Computed values

1. Mg2PtPd3 in Cmmm, (100) surface, 8.0 Å film: r2SCAN+SOC N(E) within ~0.2 eV of EF 0.582 states/eV per atom